## BaSc2(P2O7)2 (P-1)
r²SCAN results
11 component of the elastic stiffness tensor in Voigt notation: 135 GPa
12 component of the elastic stiffness tensor in Voigt notation: 32.3 GPa
13 component of the elastic stiffness tensor in Voigt notation: 7.8 GPa
22 component of the elastic stiffness tensor in Voigt notation: 136 GPa
23 component of the elastic stiffness tensor in Voigt notation: 4.4 GPa
33 component of the elastic stiffness tensor in Voigt notation: 88.2 GPa

## MgNbO3F (C2/m)
r²SCAN results
bulk modulus −V(∂P/∂V): 119 GPa

## AgAl (P4/nmm), (100) surface, 5.7 Å film
TASK results
DOS within ~0.2 eV of E_F: 0.349 states/eV per atom

## AlB2-type niobium diboride (P6/mmm)
PBEsol results
DOS within ~0.4 eV of E_F: 0.337 states/eV per atom

## ordered Mg0.5Cd0.5S (P41212)
r2SCAN+rVV10 results
crystallographic density D_x: 3.37 g/cm³
energy above the convex hull of competing phases: 66 meV/atom
cohesive energy E_c: 3.50 eV per atom

## CuGaI2Br2 (C2)
r2SCAN + SOC results
r2SCAN+SOC band gap: 2.01 eV

## Ni5Cu (P4/mmm)
r²SCAN results
net magnetic moment μ: 0.57 μ_B/atom

## ordered LiCdSb0.5P0.5 (R3m)
r²SCAN results
energy above the convex hull: 35 meV/atom
cohesive energy E_c: 2.36 eV per atom
crystallographic density D_x: 4.97 g/cm³
heat of formation with spin-orbit effects included: -0.491 eV per atom